Calculated properties

We ran r2SCAN+U on Cr2SnV3(PO4)6 [P1] and found that its average volume of chromium atoms by Bader partitioning is 10.5 Å³, its average volume of tin atoms by Bader partitioning is 9.5 Å³, its average volume of vanadium atoms by Bader partitioning is 7.9 Å³, its average volume of phosphorus atoms by Bader partitioning is 2.8 Å³ and its average volume of oxygen atoms by Bader partitioning is 15.1 Å³.
When SrCaZnSbAs [Cmc2_1] is calculated with r2SCAN + spin-orbit coupling (remark: The undoped crystal's own electrons and holes change the coefficient by 10 μV/K or more up to 10¹⁸ per cm³ at 900 K, and the second set's often at heavier doping and lower temperature too. Those values hang on the gap, and on giving electrons and holes the same relaxation time. r2SCAN usually makes a gap too narrow. HSE06 gives these bands a gap of 0.83 eV), the Seebeck tensor component Scc at 300 K without doping is 474 μV/K, the Seebeck tensor component Scc at 600 K without doping is 225 μV/K and the Seebeck tensor component Scc at 900 K without doping is 157 μV/K.
We ran DFT-r2SCAN on LaAu4Ga2Al [R-3m] and found that its interband contribution to ε2 at 3 eV is 14 and its interband contribution to ε2 at 5 eV is 5.0.
We ran DFT-r2SCAN on Zr4AlSi [P4/mcc] and found that its ρ × λ (worst axis) is 18.0 ×10⁻¹⁶ Ω m².
When calomel (mercury monochloride) is calculated with r2SCAN+rVV10, the energy separation between the two highest valence bands is 0.73 eV.
We ran DFT-r2SCAN on YbMgAu [Pnma] and found that its E_f is -0.73 eV atom⁻¹.
When RbPdPaS3 [Cmcm] is calculated with r2SCAN+rVV10, the main component Vzz of the EFG tensor at Rb is 2.89 ×10²¹ V/m², the electric field gradient asymmetry η at the rubidium nucleus is 0.66, the Rb quadrupolar coupling constant CQ (absolute value) is 9.32 MHz and the highest nuclear quadrupole resonance frequency of rubidium is 4.98 MHz.
We ran DFT-r2SCAN on a (010) film of SrCaGa2 (about 8 Å thick (on the ordered crystal's own axes)) and found that its near-Fermi-level density of states (DOS, window half-width ≈ 0.2 eV) is 0.575 states/eV per atom.
We ran r2SCAN+SOC on a (110) slab of Ti3Ru [P4/mmm] (film thickness 4.3 Å) and found that its WF is 4.12 eV.
We ran DFT-PBEsol on a (101) slab of TiNi2Si3 [I4/mmm] (film thickness 11.0 Å) and found that its WF is 4.55 eV.
We ran r2SCAN+U shifted to the HSE06 gap on Na2CrCl6 [P2_1/c] and found that its computed offset of the absorption onset above the band gap is 0.00 eV, its direct absorption onset at α = 10 μm⁻¹ is 1.33 eV, its 589 nm absorption coefficient due to k-conserving transitions is 8.7 per μm and its theoretical maximum power conversion efficiency of a 0.5 μm thick solar cell from direct absorption is 30.7 %.
We ran r2SCAN+rVV10 on In3SbS6 [P2_1/m] and found that its % change in a per 1% change in cell volume is 0.25, its Δb/b (%) per 1% ΔV/V is 0.14 and its % change in c per 1% change in cell volume is 0.31.
When TaNb3V8 [P3m1] is calculated with DFT-r2SCAN, the interband contribution to ε2 at 0.5 eV is 69, the interband contribution to ε2 at 0.75 eV is 54, the interband contribution to ε2 at 1 eV is 52, the interband contribution to ε2 at 1.25 eV is 44, the interband contribution to ε2 at 1.5 eV is 44 and the interband contribution to ε2 at 2 eV is 39.
When Sc5Se4S [R-3m] is calculated with DFT-r2SCAN, the weighted surface energy of the Wulff shape is 0.56 J/m², the fractional area of the dominant set of symmetry-equivalent faces on the Wulff polyhedron is 97 %, the Wulff shape flatness is 1, the Wulff shape elongation is 1.01, the Wadell sphericity of the Wulff polyhedron is 0.81 and the energy of formation for a particle 5 nanometres in size is -1.761 eV atom⁻¹.
When Cu6TaVTe8 [P-4m2] is calculated with r2SCAN and r2SCAN+rVV10, the electronic part of the relative permittivity (εel) is 9.77, the ionic part of the relative permittivity is 0.52, the index of refraction (n) is 3.13, the birefringence is 0.000, the sub-bandgap reflectance is 0.265 and the electronic polarizability is 72.0 Å³ per formula unit.
When LiCuNpSe3 [Cmcm] is calculated with DFT-r2SCAN, the cohesive energy per atom is 4.15 eV atom⁻¹, the D_calc is 6.57 g/cm³ and the DFT+SOC formation energy is -1.235 eV atom⁻¹.
When SrAgAsO4 [Imma] is calculated with DFT-r2SCAN, the 2p orbital population per O atom (occupied states) is 5.1 and the oxygen 2p band centre (filled states only, valence band top at zero) is -2.97 eV.
When Ag2CoGe2Te5 [Cm] is calculated with DFT-r2SCAN, the D_calc is 6.66 g/cm³, the energy relative to competing phases is 22 meV per atom, the cohesive energy per atom is 3.05 eV atom⁻¹ and the total density of states (TDOS) at EF is 0.28 per eV per atom.
When F-43m CuBr(100) on I-42d MgGeP2(001) is calculated with r2SCAN+rVV10 (remark: this method missed its lab check), the valence band offset ΔEv (positive if lower in MgGeP2) is 1.32 eV and the conduction band offset ΔEc (positive if lower in MgGeP2) is 0.51 eV.
When La2N2S [C2/c] is calculated with HSE06 + spin-orbit coupling, the undoped electrical conductivity over relaxation time at 600 K is 6.4e-05 ×10¹⁸ per Ω m s and the undoped electrical conductivity over relaxation time at 900 K is 0.0079 ×10¹⁸ per Ω m s.
We ran r2SCAN and HSE06 on AgMgF4 [P2_1/c] and found that its wavenumber of the most intense infrared band is 420 cm⁻¹, its intensity of the strongest IR band is 269 km/mol, its total intensity of the IR-active modes is 1652 km/mol and its highest polar LO phonon frequency is 608 cm⁻¹.
When a film of B3 BeTe (111)B on rhombohedral InSe (0001) is calculated with r2SCAN+rVV10 with HSE06 band edges, the valence band offset ΔEv (positive if lower in InSe) is 1.05 eV and the conduction band offset ΔEc (positive if lower in InSe) is 2.31 eV.
We ran r2SCAN+SOC on a (110) slab of W2IrRh [P4/mmm] (film thickness 7.7 Å) and found that its near-Fermi-level density of states (DOS, window half-width ≈ 0.2 eV) is 0.938 states/eV per atom.
We ran DFT-r2SCAN on the 119Sn Mössbauer parameters of Y2Ga3Sn [Pmm2] and found that its isomeric shift of Sn referred to CaSnO3 or SnO2 is 1.62 mm/s, its Mössbauer quadrupole splitting of tin is 0.55 mm/s, its main component Vzz of the EFG tensor at Sn is -6.59 ×10²¹ V/m² and its electric field gradient asymmetry η at the tin nucleus is 0.20.
We ran r2SCAN+U on a (01-12) slab of CrWF6 [R-3] (terminated by F over 2 F) and found that its occupied surface-state level above the bulk VBM is 0.52 eV, its onset of empty surface states below the bulk CB edge is 0.45 eV and its mean tensile surface stress (τ11 + τ22)/2 is -0.4 N/m.
When BiInS2 [C2/c] is calculated with r2SCAN+rVV10, the DOS at EF is 0.14 per eV per atom.
We ran DFT-r2SCAN on the (110) surface of Zr2Ni2In [P4/mbm] (ending in half a plane of In over Zr) and found that its surface energy averaged over both terminations is 1.89 J/m² and its mean direction-averaged surface stress (tensile positive) is 1.6 N/m.
We ran r2SCAN+rVV10 on PbTe2 [P-3m1] and found that its D_calc is 7.80 g/cm³, its energy relative to competing phases is 218 meV per atom, its cohesive energy per atom is 2.79 eV atom⁻¹ and its total density of states (TDOS) at EF is 0.70 per eV per atom.
We ran DFT-r2SCAN on LaPtAlO6 [P312] and found that its bulk modulus B0 is 148 GPa.
We ran r2SCAN+rVV10 on Ge substituting for Bi in Zn2BiVO6 [P-1] (1 in 4) and found that its total magnetization of the cell is 1 μ_B and its highest spin magnetic moment among all atomic sites is 0.167 μ_B.
When Tl2AsCl5 [I4mm] is calculated with r2SCAN+rVV10, the main component Vzz of the EFG tensor at Tl is -2.07 ×10²¹ V/m², the electric field gradient asymmetry η at the thallium nucleus is 0.93, the main component Vzz of the EFG tensor at As is -12.3 ×10²¹ V/m², the electric field gradient asymmetry η at the arsenic nucleus is 0.00, the As quadrupolar coupling constant CQ (absolute value) is 92.2 MHz and the highest nuclear quadrupole resonance frequency of arsenic is 46.1 MHz.
When Sc3MgO [Cmmm] is calculated with DFT-r2SCAN, the elastic tensor component C11 is 165 GPa, the elastic tensor component C12 is 22.7 GPa, the elastic tensor component C13 is 57.0 GPa, the elastic tensor component C22 is 167 GPa, the elastic tensor component C23 is 63.2 GPa and the elastic tensor component C33 is 140 GPa.